Simulation summary

cubic NbNiSn (F-43m) by r²SCAN → interband ε2 (3 eV) 18, interband ε2 (5 eV) 8.8
Rh2SnSb (Pmc21) by r²SCAN → root-mean-square Fermi velocity 7.16 10⁵ m/s
orthorhombic LaRhGe2 (Cmcm) by r²SCAN → volume 20.7 Å³/atom
stannite Ag2ZnGeSe4 by r²SCAN → lowest optical phonon at the zone centre (negative if imaginary) 35.50 cm⁻¹
tetragonal Sc5Mg4Rh (P4/mmm) by r²SCAN → permittivity at 633 nm (ε1) -3.6, permittivity at 633 nm (ε2) 13
sphalerite-type cadmium telluride, point defect F_Te by HSE → transition level above valence band (+1/-1) 1.46 eV, transition level below conduction band (+1/-1) 0.05 eV
monoclinic Tl2UI2Br4 (C2/m) by r2SCAN+U → volume 39.2 Å³/atom
Pt3Cu on amorphous SiO2 by r²SCAN (remark: a learned potential made the glass) → effective work function 4.76 eV, work function of the parted electrode 5.12 eV, unrelaxed work of separation 0.476 J/m²
monoclinic Ti15OsS32 (C2/m) by r2SCANh → formation energy -1.43 eV/atom
HfTiSnS6 (R3), sheet, 1 layer by rVV10 → cleavage energy 0.36 J/m2
C15H12Br2O3 (P-1) by r2SCAN+rVV10 shifted to the HSE06 gap → refractive index at long wavelengths 1.84, electronic permittivity 3.38, refractive index at 589 nm 1.91, birefringence at long wavelengths 0.419, birefringence at 589 nm 0.500, Abbe number 15
monoclinic Y3RhGe3 (C2/m) by HSE → calculated band gap 0.00 eV